Simulation summary

1. In3AlGa2N6 (P31m, trigonal): GGA-PBE conventional cell volume (12 atoms) 164.2 Å³
2. Ca2TaMoO6 (P21/m, monoclinic): r2SCAN+U conventional cell volume 245.2 Å³, number of formula units Z 2
3. TaNiSi3 (Cmmm): GGA-PBEsol unit cell volume 280.3 Å³, number of formula units Z 4
4. SiO2 (P6222): r²SCAN unit cell volume (Z = 3) 123.0 Å³